Calculations on AlCuRu2 (R-3m) with HSE06 hybrid DFT yield a conventional cell volume (hexagonal axes, 12 atoms) of 159.1 Å³.
Calculations on Al8Ge7O28Ti (P1) with HSE06 hybrid DFT yield a conventional cell volume (Z = 1) of 512.2 Å³.
Calculations on CGa2Ti6 (P4/mmm) with HSE06 hybrid DFT yield a conventional cell volume of 135.1 Å³ and a number of atoms in the cell of 9.
Calculations on skutterudite CoAs3 (Im-3) with r2SCAN+rVV10 yield a conventional cell volume of 546.2 Å³, a number of atoms in the cell of 32 and a volume per atom of 17.07 Å³.